Within hybrid DFT (HSE06), the F(S) defect in monoclinic Be2MgS3 [Cc] (Wyckoff position 4a (0.35, 0.4, 0.09)) is found to have a (+/0) level relative to the valence band maximum of 3.44 eV, a (+/0) level's depth below the conduction band minimum of 0.68 eV, a (0/−) level relative to the valence band maximum of 3.67 eV and a (0/−) level's depth below the conduction band minimum of 0.44 eV.
Within r2SCAN+U shifted to the HSE06 gap, monoclinic Al2NiO4 [Cm] is found to have an energy at which direct absorption first reaches 1 per micrometre of 4.24 eV, a computed onset–gap separation (E_onset − E_gap) of 0.01 eV, an energy at which direct absorption first reaches 10 per micrometre of 5.92 eV, an absorption coefficient at 589 nm from direct transitions of 0.00 per μm and a photovoltaic efficiency limit of a 0.5 μm film from direct optical transitions of 0.0 %.